Calculated properties

When LaO3Sr2 (#71) is calculated with r2SCAN meta-GGA, the crystal elongation from the Wulff construction is 1.02, the degree of flatness of the equilibrium particle shape is 1.01, the dominant facet family's share of the equilibrium crystal shape (ECS) area is 28 %, the average surface energy γ_avg of the Wulff particle is 0.576 J/m^2, the formation energy E_f of 5 nm NPs is -2.864 eV per atom and the sphericity of the equilibrium crystal shape is 0.92.
We ran r2SCAN+rVV10 on Mg4HgSe5 (I-4m2) and found that its crystal elongation from the Wulff construction is 1, its degree of flatness of the equilibrium particle shape is 1.9, its dominant facet family's share of the equilibrium crystal shape (ECS) area is 41 %, its average surface energy γ_avg of the Wulff particle is 0.45 J/m^2, its formation energy E_f of 5 nm NPs is -1.093 eV per atom and its sphericity of the equilibrium crystal shape is 0.83.